First-principles data

Compound & Space group & Theory & Volume of the unit cell (16 atoms) [Å³] & Volume per atom [Å³] \\
\hline
K3TiS4 & P-421c & r²SCAN+rVV10 & 453.6 & 28.35 \\